Simulation summary

1. Au<sub>2</sub>CuNb<sub>3</sub>Zn<sub>6</sub> (space group Cmmm): r2SCAN+SOC unit cell volume 365.8 Å³, number of formula units Z 2
2. Cu6BSn2 (space group Fm-3m, #225): HSE unit cell volume (36 atoms) 504.9 Å³
3. Cs<sub>3</sub>F<sub>7</sub>Sn<sub>2</sub> (space group Fmm2): r²SCAN unit cell volume (Z = 4) 1161 Å³, volume per atom 24.18 Å³
4. BaScSb (space group I4/mmm): r2SCAN+rVV10 unit cell volume (Z = 4) 391.7 Å³
5. Ga2Al2AsSb3 (space group P3m1): PET-OMat-S (machine-learned potential) unit cell volume (8 atoms) 229.2 Å³, volume per atom 28.66 Å³
6. SrAg2Ga (space group R-3m): PET-OMat-S (machine-learned potential) unit cell volume (hexagonal axes, Z = 3) 302.3 Å³
7. Li<sub>2</sub>O (space group Fm-3m): rigid-ion Morse (force field) unit cell volume 98.83 Å³, number of atoms in the cell 12
8. GaMg<sub>10</sub>Tl (space group C2): GGA-PBE unit cell volume 539.0 Å³, number of formula units Z 2
9. Cu2HgSiTe4 (space group Pmn21): GGA-PBEsol unit cell volume 439.5 Å³, number of atoms in the cell 16, volume per atom 27.47 Å³
10. BiGa<sub>5</sub>P<sub>4</sub> (space group R3m): GFN1-xTB (tight binding) unit cell volume (hexagonal axes) 753.7 Å³, number of formula units Z 3
11. MgNi5 (space group P-62m): GGA-PBEsol unit cell volume (6 atoms) 68.00 Å³, volume per atom 11.33 Å³
12. Heusler MnNi<sub>2</sub>Sn (space group Fm-3m): SevenNet-l3i5 (machine-learned potential) unit cell volume 221.3 Å³, number of atoms in the cell 16